{"compound": "CrC", "space_group": "Fm-3m", "system": "+1.6% biaxial strain in the (110) plane, other dimensions held", "method": "r²SCAN", "mean distance to the nearest neighbour [Å]": 2.086, "shortest distance from Cr to its first shell of neighbours [Å]": 2.086, "longest distance from Cr to its first shell of neighbours [Å]": 2.102}
{"compound": "Pd3Se4", "space_group": "C2/m", "system": "uniaxial strain ∥ [100]: -1.5%, transverse dimensions constant", "method": "r²SCAN", "mean distance to the nearest neighbour [Å]": 2.542, "shortest distance from Pd to its first shell of neighbours [Å]": 2.527, "longest distance from Pd to its first shell of neighbours [Å]": 2.928}
{"compound": "AgCd2Fe", "space_group": "P4/mmm", "system": "under biaxial strain of +3% in the (001) plane, other dimensions fixed", "method": "PBEsol", "mean distance to the nearest neighbour [Å]": 2.854, "shortest distance from Ag to its first shell of neighbours [Å]": 2.953, "longest distance from Ag to its first shell of neighbours [Å]": 2.996}
{"compound": "S5TaTe3W3", "space_group": "P3m1", "system": "under biaxial strain of -2.25% in the (0001) plane, other dimensions fixed", "method": "r2SCAN+D3(BJ)", "mean distance to the nearest neighbour [Å]": 2.490, "shortest distance from Ta to its first shell of neighbours [Å]": 2.448, "longest distance from Ta to its first shell of neighbours [Å]": 2.455}
{"compound": "Ag4Al2La", "system": "(100)-oriented film, approximately 10 Å thick, indexed in the ordered unit cell, with Cu on the outermost Ag sites", "method": "PBEsol", "mean distance to the nearest neighbour [Å]": 2.686, "height between the outermost atoms [Å]": 9.045, "distance from a replaced site to the nearest atom of the rest of the film [Å]": 2.482}
{"compound": "AgGaO8Se2", "space_group": "C2/m", "system": "under biaxial strain of -3% in the (001) plane, other dimensions fixed", "method": "r²SCAN", "mean distance to the nearest neighbour [Å]": 1.722, "shortest distance from Se to its first shell of neighbours [Å]": 1.608, "longest distance from Se to its first shell of neighbours [Å]": 1.659}
{"compound": "AgIn2MnTe4", "space_group": "I-42m", "system": "under biaxial strain of +3% in the (001) plane, other dimensions fixed", "method": "PBEsol", "mean distance to the nearest neighbour [Å]": 2.763, "shortest distance from In to its first shell of neighbours [Å]": 2.924, "longest distance from In to its first shell of neighbours [Å]": 2.924}
{"compound": "KPrS2", "space_group": "R-3m", "system": "(11-20) face, 4.1 Å thick layer", "method": "PBEsol", "mean distance to the nearest neighbour [Å]": 2.742, "distance between the film's outermost nuclei [Å]": 2.200, "shortest distance between two atoms [Å]": 2.624}
{"compound": "AuMn2Zr3", "space_group": "P4/mmm", "system": "(110) face, 6.7 Å thick layer", "method": "PBEsol", "mean distance to the nearest neighbour [Å]": 2.697, "distance between the film's outermost nuclei [Å]": 4.687, "shortest distance between two atoms [Å]": 2.575}
{"compound": "CSi3", "space_group": "P-6m2", "system": "(11-20) face, 5.1 Å thick layer", "method": "r²SCAN", "mean distance to the nearest neighbour [Å]": 2.008, "distance between the film's outermost nuclei [Å]": 4.421, "shortest distance between two atoms [Å]": 1.358}
{"compound": "full-Heusler AlCo2Mn", "system": "(110) face, 9.9 Å thick layer", "method": "PBEsol", "mean distance to the nearest neighbour [Å]": 2.400, "distance between the film's outermost nuclei [Å]": 8.138, "shortest distance between two atoms [Å]": 2.341}
{"compound": "TiCo2P2", "space_group": "P-3m1", "system": "(11-20) surface, 5.4 Å film", "method": "r²SCAN", "mean distance to the nearest neighbour [Å]": 2.188, "distance between the film's outermost nuclei [Å]": 3.715, "shortest distance between two atoms [Å]": 2.081}